| Crystal | Space group | Theory | Result |
|---|---|---|---|
| Zr6AlSn | Pm-3, No. 200 | PET-OMat-S (machine-learned potential) | cell volume 174.5 Å³; number of atoms in the cell 8 |
| Cs2Te | P6_3/mmc, No. 194 | DFT (LDA) | cell volume (Z = 2) 257.1 Å³; volume per atom 42.84 Å³ |
| AgTa2Te4 | Pm, No. 6 | DFT-r2SCAN | cell volume (Z = 1) 183.7 Å³ |
| MgZr6Zn | Pm-3, No. 200 | DFT-r2SCAN | cell volume 173.0 Å³; number of formula units Z 1 |
| Pd3Sn | I4/mmm, No. 139 | DFT-r2SCAN | cell volume (Z = 2) 128.0 Å³ |
| Ca2Pd2Cd | Immm, No. 71 | DFT-PBEsol | cell volume 220.6 Å³; number of formula units Z 2; volume per atom 22.06 Å³ |
| Pt2Cu4Al | Cm | EAM (force field) | cell volume (Z = 2) 188.8 Å³ |
| Cu2PbTe3 | Imm2 | SOGGA | cell volume (12 atoms) 342.3 Å³ |
| Sr4ZnCdSi4O2S12 | P-4 | DFT-HSE06 | cell volume 555.0 Å³; number of formula units Z 1 |
| V3ReB4 | Pmm2, No. 25 | DFT-r2SCAN | cell volume 73.44 Å³; number of atoms in the cell 8; volume per atom 9.180 Å³ |
| NiAl2O4 | Fd-3m, No. 227 | DFT-r2SCAN | cell volume 528.1 Å³; number of atoms in the cell 56; volume per atom 9.430 Å³ |
| MoWGe2 | P2_1, No. 4 | PET-OMAD-S (machine-learned potential) | cell volume (8 atoms) 121.2 Å³ |
| In5GaAlAsSb6 | Cm, No. 8 | DFT-r2SCAN | cell volume 904.2 Å³; number of formula units Z 2 |
| 3C-SiC | - | non-SCC DFTB (tight binding) | cell volume 84.26 Å³; number of atoms in the cell 8; volume per atom 10.53 Å³ |
| K2SBr3Cl3 | Fmm2 | DFT-PBEsol | cell volume (Z = 4) 981.3 Å³ |
| Sc2CoIr | P4/mmm, No. 123 | DFT-r2SCAN | cell volume (4 atoms) 64.28 Å³ |
| PtIrGe2 | Pmc2_1, No. 26 | DFT-PBEsol | cell volume (8 atoms) 125.9 Å³ |
| Si2GeO6 | C2, No. 5 | MACE-MPA-0 (machine-learned potential) | cell volume 244.8 Å³; number of formula units Z 2; volume per atom 13.60 Å³ |
| Cs3NiCoO5 | P21/m | DFT-r2SCAN | cell volume (20 atoms) 458.0 Å³ |
| Y2FeS5 | P1, No. 1 | r²SCAN+rVV10 | cell volume 1554 Å³; number of formula units Z 10 |
| NbNi2 | Fd-3m, No. 227 | DFT-r2SCAN | cell volume (Z = 8) 305.2 Å³ |
| NaTe | P6_3/mmc, No. 194 | DFT-PBEsol | cell volume 249.1 Å³; number of atoms in the cell 8 |
| Ga4PN3 | P-43m | DFT-PBE | cell volume (Z = 1) 110.6 Å³ |
| Bi3InS6 | R3m, No. 160 | optB86b-vdW | cell volume (hexagonal axes) 754.5 Å³; number of formula units Z 3; volume per atom 25.15 Å³ |